Within r²SCAN, Y2Ir3ZnGa4 (P-4m2) is found to have an elastic constant (C11) of 148 GPa, an elastic constant (C12) of 121 GPa, an elastic constant (C13) of 128 GPa, an elastic constant (C33) of 196 GPa, an elastic constant (C44) of 45.2 GPa and an elastic constant (C66) of 37.4 GPa. Within r²SCAN, PtSe (P4_2/mmc) is found to have a mean Bader basin volume (Pt) of 23.1 Å³ and a mean Bader basin volume (Se) of 20.2 Å³.